First-principles data

ordered Ta2.5Nb0.5Ru2 [No. 12]; DFT (r2SCAN); single-crystal elastic constant C46 6.4 GPa
BaF4Pd [No. 140]; DFT (r2SCAN); r2SCAN gap without SOC 1.89 eV